Calculated properties

Crystal & Space group & Theory & Result \\
\hline
Hf1 Li1 Rb1 Se3 & P2$_{1}$/m & r²SCAN+rVV10 shifted to the HSE06 gap & refractive index at long wavelengths 2.42; electronic permittivity 5.85; refractive index at 589 nm 2.74; birefringence at long wavelengths 0.261; birefringence at 589 nm 0.613; onset of direct absorption at 1 per μm 2.22 eV \\
Cs2GeOSeS & C2/m & r²SCAN+rVV10 shifted to the HSE06 gap & refractive index at long wavelengths 1.89; electronic permittivity 3.58; refractive index at 589 nm 1.95; birefringence at long wavelengths 0.221; birefringence at 589 nm 0.263; Abbe number 22 \\